Simulation summary

1. wurtzite-derived Mg$_{2}$PN$_{3}$: HSE06 volume of the conventional unit cell (Z = 4) 256.8 Å³
2. L21 Ni$_{2}$MnIn: SevenNet-0 (machine-learned potential) volume of the conventional unit cell 222.5 Å³, number of atoms in the cell 16